With r²SCAN+rVV10, we obtain for InTe (indium(II) telluride) in P6₃/mmc an In–Te nearest-neighbor distance of 3.11 Å.

With DFT (PBEsol), we obtain for WSe3 in Pm-3m (+2.4% biaxial strain in the (001) plane) (remark: doubtful) a lowest optical-branch frequency at the BZ center (negative for an imaginary mode) of -79.56 cm^-1.